When hole carriers in trigonal CuMgP2Y in P3m1 is calculated with r2SCAN with spin–orbit coupling (remark: The undoped crystal's own electrons and holes change the coefficient by 10 μV/K or more up to 10¹⁹ per cm³ at 600 K and up to 10¹⁹ at 900 K, and the second set's often at heavier doping and lower temperature too. Those values hang on the gap, and on giving electrons and holes the same relaxation time. r2SCAN usually makes a gap too narrow. HSE06 gives these bands a gap of 0.77 eV), the Seebeck coefficient at 900 K and a carrier concentration of 1e+18 cm⁻³ is 39 μV K⁻¹, the Seebeck coefficient at 900 K and a carrier concentration of 1e+19 cm⁻³ is 152 μV K⁻¹, the Seebeck coefficient at 900 K and a carrier concentration of 1e+20 cm⁻³ is 200 μV K⁻¹ and the Seebeck coefficient at 900 K and a carrier concentration of 1e+21 cm⁻³ is 79 μV K⁻¹.
We ran r2SCAN on K3Rh3NpS8 in R-3m and found that its in-plane electron effective mass m*_ab is 0.50 m₀ and its electron effective mass m_e* along the c direction is 1.1 m₀.
We ran r2SCAN on monoclinic KLiMgTe2 in Cm and found that its lattice parameter along the a axis is 8.082 Å, its unit-cell edge length b is 4.669 Å, its lattice constant c is 8.367 Å, its density is 3.424 g/cc, its average nearest-neighbor distance ⟨d_NN⟩ is 2.918 Å and its mean interatomic distance between magnesium and its 4 nearest neighbouring atoms is 2.835 Å.
When a Te vacancy defect (Vac(Te)) in tetragonal AsCuGa2Te2 in I-4m2 is calculated with DD-RSH-CAM (remark: further charges may be stable), the ε(0/-2) − E_v is 0.74 eV and the E_c − ε(0/-2) is 0.43 eV.